Simulation summary

| Crystal | Symmetry | Functional | Result |
|---|---|---|---|
| Ta4Se3S3 | Pm | BEEF-vdW | unit-cell volume 194.4 Å³; number of formula units Z 1 |
| α-diplatinum silicide | - | SCAN | unit-cell volume (Z = 2) 89.63 Å³ |
| thenardite (sodium sulfate) | Fddd | revPBE | unit-cell volume 783.4 Å³; number of atoms in the cell 56; volume per atom 13.99 Å³ |
| SnGe3 | Cm | vdW-DF3-opt2 | unit-cell volume 412.2 Å³; number of formula units Z 4 |